- CaFeRhC2 [I-4m2]: r²SCAN field gradient Vzz (Ca) -2.39 ×10²¹ V/m², field gradient's asymmetry (Ca) 0.17, quadrupole coupling size (Ca) 2.35 MHz, highest NQR line (Ca) 0.503 MHz, field gradient Vzz (Fe) 2.54 ×10²¹ V/m², field gradient's asymmetry (Fe) 0.43
- LaCuAuSn2 [P4/nmm]: r²SCAN reflectance (450 nm) 56 %, reflectance (550 nm) 56 %, reflectance (633 nm) 57 %, reflectance (650 nm) 58 %
- monoclinic Sr₄Ca₄Mn₇TiO₂₄ [Cm]: r2SCAN+U electrons per atom (filled shells, Mn 3d) 4.8, band centre from the valence band top (filled shells, Mn 3d) -4.20 eV, electrons per atom (filled shells, Ti 3d) 2.0, band centre from the valence band top (filled shells, Ti 3d) -3.53 eV, electrons per atom (filled shells, O 2p) 5.1, band centre from the valence band top (filled shells, O 2p) -2.44 eV
- orthorhombic La₂Rh₄Bi₃ [Cmce]: r²SCAN density 11.01 g/cm³, energy above competing phases 44 meV/atom, cohesive energy 4.64 eV/atom, states at Fermi level 0.63 per eV per atom
- hexagonal W₃TaSe₈ [P-6m2]: r2SCAN+D3(BJ) volume 20.9 Å³/atom
- ScInCO [R-3m]: PBEsol energy of formation -1.11 eV/atom
- CsCl-type LaCd: r²SCAN states at the Fermi level 0.99 per eV per atom
- Pd2AgSn8 [C2/m]: r²SCAN width of hyperbolic range 0.00 eV, mean interband ε2 from 800 to 2500 nm 68
- monoclinic Er(OH)₂Br [P2₁/m]: r2SCAN+rVV10 (remark: 4f levels left out) energy above hull 0.0 meV/atom, density 6.38 g/cm³
- tetragonal Fe₄CoPd₃Al₈ [I4/mmm], double counting: fixed, bands: pbesol, kelvin: 600: PBEsol+DMFT at 600 K with a fixed double counting magnetic ions' share of the states at the poorer edge of the gap by DMFT, taken as 0 if there is no gap or a wide band sets it 0.00 %
- tetragonal PtCuGa₄ [P4/mmm]: r²SCAN root-mean-square Fermi velocity 10.69 10⁵ m/s, plasma frequency along a 7.75 eV, plasma frequency along b 7.75 eV, plasma frequency along c 7.23 eV
- hexagonal K₂ReH₉ [P-62m]: r²SCAN (remark: signs depend on the cell's orientation) piezoelectric stress coefficient (e11) 0.15 C/m²